Crystal  Symmetry  Functional  ⟨ω_p⟩ [eV]
LuNi  Pnma  r2SCAN, from the Fermi surface  4.08
PtSi2  No. 205  r2SCAN, from the Fermi surface  5.21